Mg2 O6 Sn1 Zr1 (R3)
functional: r2SCAN with spin–orbit coupling
valence-band spin splitting Δ_v: 16 meV
conduction-electron spin splitting: 0.00 meV

KFeAlH6 (P312)
functional: r2SCAN with spin–orbit coupling
valence-band spin splitting Δ_v: 78 meV
conduction-electron spin splitting: 20 meV

Ag2 Br3 Cs1 (Cmcm)
functional: r2SCAN with spin–orbit coupling
valence-band spin splitting Δ_v: 0.00 meV
linear-in-k valence-band spin-splitting parameter: 0.00 eV Å
conduction-electron spin splitting: 0.00 meV
k-linear conduction-band spin-splitting coefficient: 0.00 eV Å

C1 O3 Sr1 (P2_1/m)
functional: r2SCAN with spin–orbit coupling
valence-band spin splitting Δ_v: 0.00 meV
linear-in-k valence-band spin-splitting parameter: 0.00 eV Å
conduction-electron spin splitting: 0.00 meV
k-linear conduction-band spin-splitting coefficient: 0.00 eV Å

MoTe4Br (P-1)
functional: r2SCAN with spin–orbit coupling
valence-band spin splitting Δ_v: 0.00 meV
linear-in-k valence-band spin-splitting parameter: 0.00 eV Å
conduction-electron spin splitting: 0.00 meV
k-linear conduction-band spin-splitting coefficient: 0.00 eV Å

Cl6 Cs1 K1 Zn2 (C2/c)
functional: r2SCAN with spin–orbit coupling
valence-band spin splitting Δ_v: 0.00 meV
linear-in-k valence-band spin-splitting parameter: 0.00 eV Å
conduction-electron spin splitting: 0.00 meV
k-linear conduction-band spin-splitting coefficient: 0.00 eV Å

Mg2 P3 Rb1 Zn2 (R-3m)
functional: r2SCAN with spin–orbit coupling
valence-band spin splitting Δ_v: 0.00 meV
linear-in-k valence-band spin-splitting parameter: 0.00 eV Å
conduction-electron spin splitting: 0.00 meV
k-linear conduction-band spin-splitting coefficient: 0.00 eV Å